{"compound": "La2Rh4BiSb3", "space_group": "P-4m2, #115", "method": "r2SCAN", "net spin moment (with spin-orbit coupling) [μB per formula unit]": 0.84}
{"compound": "Li4Ca(BO3)2", "space_group": "Pnnm, #58", "system": "Be_B", "method": "r2SCAN with HSE06 band edges", "zero phonon line (electron capture at charge 0) [eV]": 5.18, "relaxation energy (electron capture at charge 0) [eV]": 1.11, "mean phonon energy (electron capture at charge 0) [meV]": 79, "lower bound on the Huang Rhys factor (electron capture at charge 0)": 14.0, "classical barrier to nonradiative capture (electron capture at charge 0) [eV]": 3.71, "emission peak if radiative (electron capture at charge 0) [eV]": 4.07}
{"compound": "ZrCl4", "space_group": "P2/c, #13", "system": "electrons as charge carriers", "method": "HSE06 + SOC", "Seebeck coefficient at 900 K (doping 1e+18 per cm³) [μV/K]": -825, "Seebeck coefficient at 900 K (doping 1e+19 per cm³) [μV/K]": -626, "Seebeck coefficient at 900 K (doping 1e+20 per cm³) [μV/K]": -428, "Seebeck coefficient at 900 K (doping 1e+21 per cm³) [μV/K]": -230}
{"compound": "TaWIr2", "space_group": "Pmma, #51", "method": "r2SCAN", "bulk modulus [GPa]": 322}
{"compound": "rock-salt CaS", "space_group": "Fm-3m", "method": "r2SCAN", "gap slope with pressure [meV/GPa]": -37.1, "calculated gap slope with log volume [eV]": 2.28, "calculated least direct gap slope with log volume [eV]": 1.56, "hydrostatic bulk modulus [GPa]": 61.4, "experiment": "bulk modulus 56.7 GPa (oldhamite, isothermal, high-pressure XRD)"}
{"compound": "Sr4Zr4O11", "space_group": "P1, #1", "method": "r2SCAN", "energy above hull [meV/atom]": 58, "cohesive energy [eV/atom]": 6.63, "density [g/cm³]": 5.31}
{"compound": "EuHCl", "space_group": "P4/nmm", "method": "r2SCAN", "net magnetic moment [μB per atom]": 2.33}
{"compound": "Ba2SeO5", "space_group": "I4mm, #107", "method": "G0W0@r2SCAN", "calculated band gap by G0W0 [eV]": 4.68}